{"compound": "HfTcB2", "space_group": "Pnma", "method": "r2SCAN", "G-modulus [GPa]": 140, "elastic modulus [GPa]": 356}
{"compound": "orthorhombic BaF2", "space_group": "Pnma", "method": "r2SCAN+rVV10", "G-modulus [GPa]": 23, "elastic modulus [GPa]": 62, "lab value": "BaF2 (Fm-3m): shear modulus = 25 GPa; BaF2 (cubic, Fm-3m): Young's modulus = 65 GPa (polycrystal, 293 K)"}
{"compound": "Sr2Ru2Si2C", "space_group": "C2/m", "method": "r2SCAN", "G-modulus [GPa]": 46.0, "elastic modulus [GPa]": 113, "Poisson ratio (ν)": 0.23, "theoretical density [g/cm^3]": 5.31, "bulk modulus under hydrostatic loading [GPa]": 65.1, "universal anisotropy": 1.2}
{"compound": "ZrAu4", "space_group": "Pnma", "method": "r2SCAN", "G-modulus [GPa]": 43.1, "elastic modulus [GPa]": 119, "Poisson ratio (ν)": 0.37, "theoretical density [g/cm^3]": 16.2, "bulk modulus under hydrostatic loading [GPa]": 156, "universal anisotropy": 0.71}
{"compound": "CaRu4Sb12 skutterudite", "method": "r2SCAN", "G-modulus [GPa]": 46.6, "elastic modulus [GPa]": 121, "Poisson ratio (ν)": 0.30, "theoretical density [g/cm^3]": 7.77, "bulk modulus under hydrostatic loading [GPa]": 101, "universal anisotropy": 0.39}
{"compound": "Y2Co2Al", "space_group": "Immm", "method": "r2SCAN", "G-modulus [GPa]": 35.7, "elastic modulus [GPa]": 94}
{"compound": "In4BiTe2", "space_group": "C2/m", "method": "r2SCAN+rVV10", "G-modulus [GPa]": 9.6, "elastic modulus [GPa]": 26.3, "Poisson ratio (ν)": 0.37, "theoretical density [g/cm^3]": 6.71, "bulk modulus under hydrostatic loading [GPa]": 32.4, "universal anisotropy": 3.0}
{"compound": "Ca3Ag2Ga", "space_group": "P4/mmm", "method": "r2SCAN", "G-modulus [GPa]": 20.9, "elastic modulus [GPa]": 53.5, "Poisson ratio (ν)": 0.28, "theoretical density [g/cm^3]": 4.53, "bulk modulus under hydrostatic loading [GPa]": 41.1, "universal anisotropy": 0.64}
{"compound": "Y2PdSi3", "space_group": "Fmmm", "method": "r2SCAN", "G-modulus [GPa]": 69.5, "elastic modulus [GPa]": 172, "Poisson ratio (ν)": 0.24, "theoretical density [g/cm^3]": 5.24, "bulk modulus under hydrostatic loading [GPa]": 105, "universal anisotropy": 0.26}
{"compound": "Sc3PtAl3Si2", "space_group": "P-62m", "method": "r2SCAN", "G-modulus [GPa]": 80.2, "elastic modulus [GPa]": 197, "Poisson ratio (ν)": 0.23, "theoretical density [g/cm^3]": 5.04, "bulk modulus under hydrostatic loading [GPa]": 119, "universal anisotropy": 0.22}
{"compound": "NaGaPH", "space_group": "P3m1", "method": "r2SCAN", "G-modulus [GPa]": 29.5, "elastic modulus [GPa]": 71.3, "Poisson ratio (ν)": 0.21, "theoretical density [g/cm^3]": 3.00, "bulk modulus under hydrostatic loading [GPa]": 34.5, "universal anisotropy": 1.6}
{"compound": "CaScPt2Al", "space_group": "I-4m2", "method": "r2SCAN", "G-modulus [GPa]": 27.8, "elastic modulus [GPa]": 76.6, "Poisson ratio (ν)": 0.38, "theoretical density [g/cm^3]": 8.17, "bulk modulus under hydrostatic loading [GPa]": 101, "universal anisotropy": 0.85}